Computed values

At the HSE06 level, a Ca-on-Cd substitution in hawleyite (cadmium(II) sulfide) (1 out of 16) shows a substitution energy of -2.42 eV.